{"formula": "rhombohedral K₄BeAs₂", "sg": "R3̄m", "case": "absolute temperature 300 K", "xc": "r2SCAN+rVV10", "phonon frequency below which 50% of the heat is carried for a grain size of 100 nm [cm⁻¹]": 41, "phonon frequency below which 90% of the heat is carried for a grain size of 100 nm [cm⁻¹]": 89}
{"formula": "cubic La₃Pd₂₀Ge₆", "sg": "Fm3̄m", "xc": "r²SCAN", "C_abs/V of a small sphere in water (400–700 nm) [μm²/μm³]": 18, "C_abs/V of a small sphere in water (700–1350 nm) [μm²/μm³]": 5.9}
{"formula": "tetragonal V₂Fe₅", "sg": "I4/mmm", "xc": "r²SCAN", "remark": "metallic, and in good metals electrons carry most of the heat", "B/G": 1.90, "longitudinal sound velocity [km s⁻¹]": 5.97, "transverse elastic wave velocity v_t [km s⁻¹]": 3.32, "Debye sound velocity v_D [km s⁻¹]": 3.70, "characteristic Debye temperature Θ [K]": 479, "minimum lattice contribution to the thermal conductivity [W/(m K)]": 1.3}
{"formula": "Sc2Pd2GaAl3", "sg": "Cm", "xc": "r²SCAN", "rigidity modulus [GPa]": 58.0, "modulus of elasticity in tension [GPa]": 149, "Poisson's ratio": 0.28, "mass density [g/cc]": 5.50, "inverse volume compressibility [GPa]": 114, "universal anisotropy factor A_U": 0.60}
{"formula": "monoclinic Na₃Mn₂CrS₆", "sg": "C2/m", "xc": "r²SCAN", "m_e*[010] [m_0]": 0.94, "effective mass m_n* for electrons 3° away from [101] [m_0]": 1.1, "effective mass m_n* for electrons 8° away from [101̄] [m_0]": 2.1}
{"formula": "hexagonal HfV₄S₈", "sg": "P6₃/mmc", "xc": "r²SCAN", "energy above hull (E_hull) [meV per atom]": 113, "cohesive energy per atom [eV atom⁻¹]": 5.00, "mass density [g/cc]": 4.63, "formation energy E_f calculated with spin–orbit coupling (SOC) [eV atom⁻¹]": -1.254}
{"formula": "cubic Sr₂FeAsO₆", "sg": "Fm3̄m", "case": "absolute temperature 300 K", "xc": "r2SCAN+U", "size of cubic forces relative to harmonic forces in per cent for classical thermal motion": 15, "percent of heat-carrying phonon scattering due to four-phonon processes": 19, "wave-like tunneling share of κ_L in percent": 8}
{"formula": "monoclinic ordered GeSe₀.₂₅Te₀.₇₅", "sg": "P2/c", "xc": "PET-OMat-S (machine-learned potential)", "lowest optical phonon frequency at Γ (imaginary shown as negative) [cm⁻¹]": -87.59}